| formula | symmetry | system | theory | remark | result | experiment |
|---|---|---|---|---|---|---|
| Ti<sub>2</sub>NbN<sub>3</sub> | P-3m1 | - | DFT (LDA) | - | density of states within about 0.2 eV of the Fermi level 0.472 states/eV per atom | - |
| PtCu | P-6m2 | - | DFT-PBEsol | doubtful | density of states within about 0.2 eV of the Fermi level 0.426 states/eV per atom | - |
| Ru2N | I41/amd | - | DFT-PBEsol | - | density of states within about 0.2 eV of the Fermi level 1.217 states/eV per atom | - |
| B2 ruthenium monoaluminide | - | applied [110]–[001] shear of +4.5% | DFT-PBEsol | - | density of states within about 0.2 eV of the Fermi level 0.775 states/eV per atom; mean Fermi velocity 5.630 10⁵ m/s; Drude plasma energy (mean over directions) 7.874 eV; resistivity times mean free path, ρλ (mean over directions) 5.542 10⁻¹⁶ Ω m²; energy relative to the unstrained cell 11.34 meV/atom; shear stress 6.159 GPa | - |
| MoSiC2 | P63mc | on the lattice of ZrSiC2 | DFT-PBEsol | doubtful | density of states within about 0.2 eV of the Fermi level 0.405 states/eV per atom | - |
| cubic rhenium(VI) oxide | - | 15 GPa | DFT-PBE | - | density of states within about 0.2 eV of the Fermi level 0.202 states/eV per atom; mean Fermi velocity 9.242 10⁵ m/s | - |
| rock-salt scandium(III) nitride | Fm-3m | under biaxial strain of -2.4% in the (001) plane | AM05 | - | density of states within about 0.2 eV of the Fermi level 0.036 states/eV per atom; energy relative to the unstrained cell 21.39 meV/atom; mean in-plane stress, positive in tension -13.27 GPa | - |
| C15 HfNi2 | Fd-3m | - | DFT-r2SCAN | - | density of states within about 0.2 eV of the Fermi level 0.562 states/eV per atom | - |
| NbS<sub>2</sub> (niobium(IV) sulfide) | - | ultrathin sheet, double layer, 180° relative rotation, S facing a hollow of the other layer | PBE+D3(BJ) | - | density of states within about 0.2 eV of the Fermi level 0.830 states/eV per atom; binding energy of the two layers 0.578 J/m² | - |
| WMoC | P3m1 | - | DFT-PBE | - | density of states within about 0.2 eV of the Fermi level 0.477 states/eV per atom; mean Fermi velocity 6.409 10⁵ m/s | - |
| B2 cobalt monoaluminide | - | - | DFT-r2SCAN | - | density of states within about 0.2 eV of the Fermi level 0.344 states/eV per atom; Drude plasma energy (mean over directions) 3.799 eV; resistivity times mean free path, ρλ (mean over directions) 19.68 10⁻¹⁶ Ω m² | - |
| 1T-iron dichloride | - | ultrathin sheet, 2 ML | DFT (LDA) | - | density of states within about 0.2 eV of the Fermi level 0.823 states/eV per atom; spin polarisation near the Fermi level -100 %; largest spin moment on one atom 3.388 μB | - |
| Ag<sub>3</sub>Sn | Pm-3m | - | RPBE | doubtful | density of states within about 0.2 eV of the Fermi level 0.305 states/eV per atom | - |
| Cu (copper) | Fm-3m | under biaxial strain of +0.75% in the (001) plane | DFT-PBEsol | - | density of states within about 0.2 eV of the Fermi level 0.299 states/eV per atom; mean Fermi velocity 10.86 10⁵ m/s; Drude plasma energy (mean over directions) 9.075 eV; Drude plasma energy (in the basal plane) 9.082 eV; Drude plasma energy (along c) 9.060 eV; resistivity times mean free path, ρλ (mean over directions) 6.537 10⁻¹⁶ Ω m² | unstrained Cu (Fm-3m): plasma energy 8.88 eV (Drude fit to measured dielectric function), plasma energy 8.76 eV (Drude fit to optical data), plasma energy 8.9 eV |
| vanadium aluminium carbide MAX phase | P6<sub>3</sub>/mmc | 6 GPa | DFT-PBEsol | - | density of states within about 0.2 eV of the Fermi level 0.526 states/eV per atom | - |
| InAgAu<sub>2</sub>Sn<sub>2</sub> | Immm | - | DFT-r2SCAN | - | density of states within about 0.2 eV of the Fermi level 0.390 states/eV per atom | - |